{"formula": "beta-Ag2Te", "sg": "P21/c", "xc": "derived from VASP (r2SCAN) and from the RPA on the volume (on r2SCAN's orbitals)", "contraction due to the RPA correction [%]": 2.7}